DFT results

Calculations on Bi2CdCa2 (Cmc2_1) with HSE12s yield a volume of the unit cell of 635.7 Å³ and a number of formula units Z of 4. Calculations on AlAgMg2S4 (I-4) with HSE06 hybrid DFT yield a volume of the unit cell of 351.9 Å³ and a number of atoms in the cell of 16. Calculations on Hg3S2Te (I-4m2) with Stillinger-Weber (force field) yield a volume of the unit cell (12 atoms) of 331.9 Å³. With DFT-LDA, we obtain for In2GaAlP4 (Pm) a volume of the unit cell of 178.5 Å³ and a number of formula units Z of 1. With DFT-LDA, we obtain for KRbBr2 (Fm-3m) a volume of the unit cell of 476.4 Å³, a number of formula units Z of 4 and a volume per atom of 29.78 Å³. Calculations on Tb2NiAsP (P63/mmc) with r2SCAN meta-GGA yield a volume of the unit cell of 198.4 Å³ and a number of formula units Z of 2. Calculations on Zn2SiGeAs4 (I-4) with PET-OMAD-S+D3(BJ) (machine-learned potential) yield a volume of the unit cell (16 atoms) of 339.4 Å³. Calculations on LiNiGe2 (Cmcm) with DFT (PBE) yield a volume of the unit cell (16 atoms) of 241.6 Å³ and a volume per atom of 15.10 Å³. Calculations on YLaSb2Se6 (Pmn2_1) with r2SCAN meta-GGA yield a volume of the unit cell (20 atoms) of 551.0 Å³. Calculations on SnIn2Cu6Rh3 (C2/m) with DFT (PBEsol) yield a volume of the unit cell of 335.5 Å³ and a number of formula units Z of 2. With HSE06+D3, we obtain for Cd5Zn(OH)S5Cl (Cm) a volume of the unit cell (Z = 2) of 601.2 Å³ and a volume per atom of 21.47 Å³. Calculations on CuAgTi2 (P4mm) with TM yield a volume of the unit cell (Z = 1) of 61.28 Å³.